Calculated properties

Formula; Space group; Method; Result
Zn4KSb3; P4/mmm, #123; HSE06; "unit cell volume 215.3 Å³; number of atoms in the cell 8"
NbZrSiGe; Pmmm, #47; PET-OMAD-S (machine-learned potential); "cell volume 136.2 Å³; number of atoms in the cell 8"